In4Ag2PdBa (R-3m, no. 166); r²SCAN; magnitude of C_Q(Pd) 26.7 MHz; highest pure quadrupole resonance frequency of palladium 8.02 MHz; electric field gradient V_zz at Ag 0.96 ×10²¹ V/m²; silver electric field gradient (EFG) asymmetry parameter 0.00
InZn3N3 (R3m, no. 160); PET-MAD, harmonic, on a structure that the potential relaxed and DFT didn't; frequency of the softest zone-centre optic mode with a machine-learning interatomic potential (negative when imaginary) 74 cm⁻¹; ML-potential frequency of the top Gamma-point phonon excluding the LO shift 612 cm⁻¹; minimum phonon frequency over cell-doubling q-points with a machine-learned interatomic potential (negative values denote imaginary frequencies) 47 cm⁻¹; largest imaginary phonon frequency from a machine-learning potential (given as negative, 0 if none) 0 cm⁻¹; highest phonon frequency from a machine-learned interatomic potential 639 cm⁻¹; mean phonon frequency ⟨ω⟩ (MLIP) 295 cm⁻¹
CrMn2Fe6 (C2/m); r²SCAN; Cr 3d partial density of states at the Fermi level per eV per Cr atom 0.36; Mn 3d partial density of states at the Fermi level per eV per Mn atom 0.39; Fe 3d partial density of states at the Fermi level per eV per Fe atom 0.46
chalcopyrite MgGeP2 (001) covered by chalcopyrite MgGeAs2 (100), fit 4; r2SCAN+rVV10 with HSE06 band edges (remark: not checked against measurements); valence band offset of MgGeAs2 with respect to MgGeP2 0.33 eV; conduction band offset of MgGeAs2 with respect to MgGeP2 -0.24 eV
Be5MgS2Te4 (P3m1, no. 156), +3% uniaxial strain along [0001]; r2SCAN+SOC; calculated minimum direct energy gap 0.963 eV
AlPt12Cr3 (P4/mmm, no. 123); r²SCAN; formation energy -0.43 eV atom⁻¹
(1 3 1) Pt2ScSi surface (Cmcm, no. 63); r2SCAN+rVV10; E_surf 1.97 J/m^2
NaAsF6 (Fm-3m, no. 225), holes; r2SCAN + spin-orbit coupling (remark: The holes are so heavy that they may hop rather than move in bands, which the calculation assumes); Seebeck coefficient α for a doping density of 1e+18/cm³ at 900 K 912 uV/K; Seebeck coefficient α for a doping density of 1e+19/cm³ at 900 K 713 uV/K; Seebeck coefficient α for a doping density of 1e+20/cm³ at 900 K 515 uV/K; Seebeck coefficient α for a doping density of 1e+21/cm³ at 900 K 316 uV/K
BeSiAsP (I2_12_12_1, no. 24), Be antisite on the Si site (Be_Si); r2SCAN with HSE06 band edges (remark: further charges may be stable); (1-/2-) charge transition level above the VBM 0.64 eV; (1-/2-) charge transition level below the CBM 0.89 eV
PdZrAs (P-62m, no. 189); r²SCAN; net magnetic moment μ 0.09 μB/atom
Mn2Tl3LiCl9 (P-3m1, no. 164); r2SCAN+U; plasma frequency 0.89 eV; square root of the mean-square Fermi velocity 2.42 ×10⁵ m/s; product of resistivity and mean free path 156 ×10⁻¹⁶ Ω m²; lowest Drude plasma frequency 0.61 eV; maximum plasma energy ħω_p 1.01 eV; ρλ product along the best axis 126 ×10⁻¹⁶ Ω m²
(1 0 -1) FeGa2P3O12 surface (C2, no. 5), O termination above O and GaPO2; r2SCAN+U; local moment on the iron atoms nearest the surface 3.80 Bohr magnetons